Computed values

Q: What does r2SCAN+rVV10 give for a CuGaGeTe4(001) slab (No. 82) (top layer 2 Te, then CuGe, from the bulk band edges)?
A: The conduction band minimum below the vacuum level is 4.69 eV.

Task: estimate the DFT (r2SCAN) result for a tungsten dinitride(111) slab (No. 227) (top layer half a layer of N, then W, from the bulk band edges).
Answer: conduction band minimum below the vacuum level 5.19 eV

Q: What does r2SCAN+U give for a MgNiO3(0001) slab (No. 148) (top layer Mg, then 3 O, from the bulk band edges)?
A: The conduction band minimum below the vacuum level is 6.49 eV.

Q: What does DFT (r2SCAN) give for an AgAlSeS(010) slab (No. 9) (top layer AgSe, then Al, from the bulk band edges)?
A: The conduction band minimum below the vacuum level is 4.01 eV.

Q: What does DFT (r2SCAN) give for the (10-14) surface of Ba3Mn2IrO9 (R-3m) (ending in half a plane of O over Mn2O2, from the bulk band edges)?
A: The conduction band minimum below the vacuum level is 5.27 eV.

Q: What does hybrid DFT (HSE06) give for an Y4GeO8(010) slab (No. 62) (top layer O, then O, Y and Y2GeO4, from the bulk band edges)?
A: The conduction band minimum below the vacuum level is 1.46 eV.

Task: estimate the SCAN+rVV10 result for an ordered CdS0.2Se0.8(100) slab (No. 119) (d_slab = 6.4 Å).
Answer: conduction band minimum below the vacuum level 4.11 eV

Experimentally, TiO2 (phase not stated) has a surface electron affinity of 4.8 eV (single crystal, (110) face, derived from measured work function minus bulk Fermi level depth, UPS and conductivity).
Task: estimate the DFT (PBEsol) result for a titania-II(110) slab (No. 60) (d_slab = 10.5 Å).
Answer: conduction band minimum below the vacuum level 4.69 eV

Task: estimate the hybrid DFT (HSE06) result for a CaZn3(CO3)4(10-11) slab (No. 155) (top layer 2 O, then Zn, from the bulk band edges).
Answer: conduction band minimum below the vacuum level 2.08 eV

Task: estimate the hybrid DFT (HSE06) result for a Cu2(PO4)F(20-1) slab (No. 15) (top layer O, then F, from the bulk band edges).
Answer: conduction band minimum below the vacuum level 5.76 eV

Q: What does hybrid DFT (HSE06) give for the (100) surface of Sc2VO4(AsO4) (I-4m2) (ending in 2 O over Sc2VO4As, from the bulk band edges)?
A: The conduction band minimum below the vacuum level is 4.25 eV.

Q: What does DFT (r2SCAN) give for a nine-layer rhombohedral barium ruthenium trioxide(10-11) slab (top layer Ba, then O, from the bulk band edges)?
A: The conduction band minimum below the vacuum level is 3.17 eV.

Q: What does DFT (r2SCAN) give for the (11-1) surface of AgTiO(AsO4) (C2/c) (ending in O over Ti, from the bulk band edges)?
A: The conduction band minimum below the vacuum level is 4.41 eV.

Q: What does HSE12s give for the (101) surface of Ag2HgI4 (I-42m) (11.3 Å film)?
A: The conduction band minimum below the vacuum level is 3.96 eV.

Task: estimate the r2SCAN+rVV10 result for a neutral Cl vacancy defect (4-fold site) in a sheet of LiZnCl3 (periodic cell with 40 atoms) (remark: doubtful).
Answer: conduction band minimum below the vacuum level 3.81 eV

Task: estimate the hybrid DFT (HSE06) result for the (100) surface of Ba2SrSb2 (P21/c) (ending in Sr over Sb, from the bulk band edges).
Answer: conduction band minimum below the vacuum level 1.98 eV

Q: What does hybrid DFT (HSE06) give for a CrVO4-type vanadium(III) orthophosphate(001) slab (top layer half a layer of V, then O, from the bulk band edges)?
A: The conduction band minimum below the vacuum level is 2.97 eV.

Q: What does hybrid DFT (HSE06) give for a thin (100)-oriented layer of BaZrN2 (thickness ≈ 10 Å, Pb substituted for the outermost Ba)?
A: The conduction band minimum below the vacuum level is 2.34 eV.

Q: What does hybrid DFT (HSE06) give for a fluoro-tremolite Ca2Mg5Si8O22F2(100) slab (top layer 2 O, then 5 O, 4 Si and 4 O, from the bulk band edges)?
A: The conduction band minimum below the vacuum level is 3.29 eV.

Q: What does r2SCAN+U give for a LuV2O6(001) slab (No. 2) (top layer O, then O and V, from the bulk band edges)?
A: The conduction band minimum below the vacuum level is 4.54 eV.

Q: What does BEEF-vdW give for a thin (11-20)-oriented layer of MgCd2HgTe4 (thickness ≈ 9 Å, S substituted for the outermost Te)?
A: The conduction band minimum below the vacuum level is 4.71 eV.

Task: estimate the r2SCAN+rVV10 result for a SbOF3(100) slab (No. 2) (top layer F, then F and F, from the bulk band edges).
Answer: conduction band minimum below the vacuum level 6.45 eV

Task: estimate the hybrid DFT (HSE06) result for the (11-20) surface of Ge4Te3Se (R3m) (ending in half a plane of Te over Ge, from the bulk band edges).
Answer: conduction band minimum below the vacuum level 4.12 eV

Task: estimate the DFT (r2SCAN) result for the (101) surface of BaHo2PdO5 (P4/mbm) (ending in Ho over O, from the bulk band edges) (remark: 4f levels left out).
Answer: conduction band minimum below the vacuum level 1.76 eV